First-principles data

With DFT-PBE, we obtain for hexagonal WC (P-6m2) a density of states within about 0.2 eV of the Fermi level of 0.149 states/eV per atom, a Drude plasma energy (mean over directions) of 3.228 eV, a Drude plasma energy (in the basal plane) of 3.249 eV, a Drude plasma energy (along c) of 3.186 eV, a resistivity times mean free path, ρλ (mean over directions) of 25.69 10⁻¹⁶ Ω m² and a resistivity times mean free path, ρλ (in the basal plane) of 24.52 10⁻¹⁶ Ω m².
Calculations on LiNa5Si2O7 (No. 1) with DFT-r2SCAN yield a formation energy of -2.4 eV/atom.
Calculations on Th3P4-type Hf3N4 (biaxially strained by +2% in the (111) plane, cell otherwise fixed) with PET-MAD-S 1.6 (machine-learned potential) yield an energy relative to the unstrained cell of 11.49 meV/atom and a mean in-plane stress, positive in tension of 7.727 GPa.
Calculations on ordered ZrNI0.5Cl0.5 (No. 12) with r2SCAN+rVV10 yield a density of 5.34 g/cm³, an energy above competing phases of -7 meV/atom and a cohesive energy of 5.99 eV/atom.